Computed values

| formula | space group | system | functional | remark | result |
|---|---|---|---|---|---|
| TiTaCu5Pt | Pmm2 | - | EAM (force field) | - | bulk modulus B 122 GPa |
| Rb2In7Bi | P-4m2 | - | r²SCAN | - | Bi quadrupolar coupling constant C_Q (absolute value) 410 MHz; highest pure quadrupole resonance frequency of bismuth 68.4 MHz |
| ZnF2(110) (P42/mnm) deposited on RbDyO2(0001) (R-3m) | - | - | r2SCAN+rVV10 | - | work of separation 0.37 J m-2; shortest film–substrate distance 2.99 Å; interfacial dipole shift 3.08 eV |
| a-ZrO2 with a crystalline HfVN2 overlayer, with 2 O/nm² at the interface | - | - | r²SCAN | a learned potential made the glass; this method failed its lab check | effective work function 3.930 eV |
| Pb2Cu(OH)2Cl3 | I41/acd | - | r2SCAN+rVV10 | - | H quadrupolar coupling constant C_Q (absolute value) 0.279 MHz; highest pure quadrupole resonance frequency of hydrogen 0.210 MHz |
| RhPt2Zn4 | I4/mmm | - | r²SCAN | - | ω_p 5.51 eV; rms Fermi velocity ⟨v_F²⟩^(1/2) 8.57 ×10⁵ m/s; ρλ 14.6 ×10⁻¹⁶ Ω m²; ω_p,min 4.47 eV; maximum Drude plasma frequency 7.15 eV; resistivity–mean free path product along the best axis 8.83 ×10⁻¹⁶ Ω m² |
| KVO2(SeO4)·H2O | P21/c | - | r²SCAN | - | nearest-neighbour bond length d(H–O) 0.97 Å; nearest-neighbour bond length d(Se–O) 1.62 Å; nearest-neighbour bond length d(V–O) 1.62 Å; nearest-neighbour bond length d(K–O) 2.75 Å |
| CoSbTe | Pmn21 | - | PBEsol + spin-orbit coupling | - | transition temperature T_c calculated with μ* set to 0.10 0.00 K; transition temperature T_c calculated with μ* set to 0.16 0.00 K |
| HfZrTaSe6 | Cm | at the lattice parameters of HfZrTaS6 | rVV10 | - | density of states N(E) averaged over approximately E_F ± 0.2 eV 0.329 states/eV per atom; Hill-averaged shear modulus G_H 43.41 GPa; polycrystalline Young's modulus (Hill) 109.7 GPa; Voigt-Reuss-Hill Poisson ratio ν_VRH 0.264 |
| Nb4Ir5Zn | P4/mmm | - | r²SCAN | - | nearest-neighbour bond length d(Ir–Zn) 2.64 Å; nearest-neighbour bond length d(Nb–Ir) 2.74 Å |
| Fr2NiI5 | I4mm | - | r2SCAN+U+rVV10 | - | magnetic moment at the Ni site 1.29 Bohr magnetons |
| SrCuSb | P-6m2 | - | r2SCAN+rVV10 | - | real part of the dielectric constant at a wavelength of 633 nm 21; imaginary relative permittivity (2nk) at 633 nm 13 |
| RuRh4Ga5 | P4/mmm | - | r²SCAN | - | volume 13.5 Å3/atom |
| InSbSe | Cm | substitutional sulfur on the selenium site (S_Se), 2a site (0.42, 0, 0.74), most favorable growth conditions for the defect | r2SCAN+rVV10 with HSE06 band edges | - | defect formation enthalpy with the Fermi energy at midgap 0.07 eV |
| RbMnPuO6 | P312 | - | r²SCAN | - | computed E_g 1.28 eV |
| Sc2GaGe2 | P4/mbm | - | r²SCAN | - | principal EFG component V_zz at the Sc site 2.48 ×10²¹ V/m²; asymmetry parameter η of the Sc EFG tensor 0.30; Sc quadrupolar coupling constant C_Q (absolute value) 13.2 MHz; highest pure quadrupole resonance frequency of scandium 2.80 MHz; principal EFG component V_zz at the Ga site -3.60 ×10²¹ V/m²; asymmetry parameter η of the Ga EFG tensor 0.00 |